{"formula": "antiferrodistortive strontium titanate", "case": "Ti vacancy (VTi)", "xc": "HSE06", "remark": "sensitive to the host's soft mode; the perfect host can distort, which the reference lacks; v_Ti can rearrange into a lower defect", "metastable E(-/2-) - E_VBM [eV]": 1.36, "metastable E_CBM - E(-/2-) [eV]": 2.03, "metastable E(2-/3-) - E_VBM [eV]": 1.59, "metastable E_CBM - E(2-/3-) [eV]": 1.80, "metastable E(3-/4-) - E_VBM [eV]": 0.63, "metastable E_CBM - E(3-/4-) [eV]": 2.75}
{"formula": "LiCa2CeTe4", "sg": "P2/m", "xc": "HSE06", "theoretical electronic band gap [eV]": 1.51}
{"formula": "a-(In2O3)0.667(SnO2)0.333", "xc": "r2SCAN+rVV10", "remark": "a learned potential made the glass", "k_min(300 K) in the Cahill-Pohl model [W/(m K)]": 0.87, "high-temperature minimum thermal conductivity (Cahill model) [W/(m K)]": 0.96, "compressional wave velocity [km/s]": 4.89, "transverse sound velocity [km/s]": 2.41}
{"formula": "InAs/In0.1875Al0.1875Ga0.625As0.25Sb0.75 heterojunction, strained to InP (001)", "xc": "HSE06+SOC", "conduction-band offset (In0.1875Al0.1875Ga0.625As0.25Sb0.75 minus InAs) [eV]": 0.925, "valence-band offset (InAs minus In0.1875Al0.1875Ga0.625As0.25Sb0.75) [eV]": -0.486, "theoretical band gap Eg of InAs [eV]": 0.319, "theoretical band gap Eg of In0.1875Al0.1875Ga0.625As0.25Sb0.75 [eV]": 0.757}
{"formula": "Mo3Se4Te2", "sg": "P-6m2", "xc": "HSE06+D3(BJ)", "theoretical electronic band gap [eV]": 0.93}
{"formula": "Bi3SeS3", "sg": "P2_1/m, #11", "case": "(10-1) surface plane, outermost layer a half-occupied layer of Bi, subsurface SeS2", "xc": "r2SCAN+rVV10", "outward shift δz of outer Bi atoms with respect to mid-slab [Å]": 0.32}
{"formula": "PuBr3·6H2O", "sg": "P2/c, #13", "xc": "HSE06", "theoretical direct band gap [eV]": 3.57}
{"formula": "BiInS", "sg": "C2/m, #12", "case": "for T = 300 K", "xc": "r2SCAN+rVV10", "lattice thermal conductivity (kL) [W/(m K)]": 3.1, "isotopically pure lattice thermal conductivity [W/(m K)]": 3.1, "phonon thermal conductivity κph in grains of size 100 nm [W/(m K)]": 2.0, "lattice thermal diffusivity αL [mm²/s]": 2.3, "constant-volume heat capacity [MJ/(m³ K)]": 1.32, "heat-capacity-weighted anharmonic linewidth-to-frequency ratio in percent": 1.5}
{"formula": "Hf4TiAl3C7", "sg": "P3m1", "xc": "r2SCAN", "bulk modulus [GPa]": 217}
{"formula": "InGe6Se8", "sg": "R-3, #148", "xc": "r2SCAN+rVV10", "worst-axis resistivity scaling figure of merit ρ0 × λ [×10⁻¹⁶ Ω m²]": 88.3}
{"formula": "Ca3BN3", "sg": "P4/mmm, #123", "case": "S-for-N substitution (SN), 1c site (0.5, 0.5, 0), most favorable growth conditions for this defect", "xc": "r2SCAN with HSE06 band edges", "charge-state 0 formation energy (EF at the VB maximum) [eV]": 1.31}
{"formula": "TiCoCuGa", "sg": "F-43m, #216", "xc": "r2SCAN", "number of electrons in occupied 3d states per Ti atom": 3.0, "occupied Ti 3d band center relative to the Fermi level [eV]": -2.27, "number of electrons in occupied 3d states per Co atom": 7.8, "occupied Co 3d band center relative to the Fermi level [eV]": -2.41, "number of electrons in occupied 3d states per Cu atom": 9.6, "occupied Cu 3d band center relative to the Fermi level [eV]": -3.92}
{"formula": "ZrTiCu", "sg": "P4/nmm, #129", "xc": "r2SCAN", "bulk modulus [GPa]": 122}
{"formula": "orthorhombic lithium hexafluoroferrate", "xc": "r2SCAN+U and HSE06", "electronic contribution to the dielectric constant": 2.16, "ionic dielectric constant": 6.34, "optical refractive index": 1.47, "birefringence δ": 0.034, "sub-bandgap reflectance": 0.036, "electronic polarizability αe [Å³ per formula unit]": 6.70}
{"formula": "Ti2Au2Ga", "sg": "Cmmm, #65", "xc": "r2SCAN", "remark": "elastically unstable", "elastic stiffness C11 [GPa]": 192, "elastic stiffness C12 [GPa]": 115, "elastic stiffness C13 [GPa]": 78.1, "elastic stiffness C22 [GPa]": 214, "elastic stiffness C23 [GPa]": 94.3, "elastic stiffness C33 [GPa]": 193}
{"formula": "Pm-3m CoAl(110) on R-3c GaF3(10-14)", "xc": "r2SCAN+rVV10", "shortest interatomic distance across the interface [Å]": 1.81, "dipole potential step across the interface [eV]": -2.64}